First-principles data

SnSi5 in P3m1 by DFT-PBEsol => conventional cell volume (Z = 1) 133.3 Å³
BaZr(BO3)2 in P63/m by r2SCAN+rVV10 => conventional cell volume 260.8 Å³, number of atoms in the cell 20
Cs2Li2SnI6 in C2/m by r2SCAN+rVV10 => conventional cell volume 970.0 Å³, number of atoms in the cell 22
beta-K2CO3 by DFT-PBE => conventional cell volume (24 atoms) 397.0 Å³
Mg3Pt12Sb in P4/mmm by DFT-r2SCAN => conventional cell volume 248.0 Å³, number of formula units Z 1
CoAl7 in P2/m by DFT-PBEsol => conventional cell volume 118.6 Å³, number of atoms in the cell 8, volume per atom 14.82 Å³
TiSn2S5Se in P3m1 by r2SCAN+D3(BJ) => conventional cell volume (Z = 1) 200.4 Å³
Pd8SiGe3 in I4mm by HISS => conventional cell volume (24 atoms) 360.6 Å³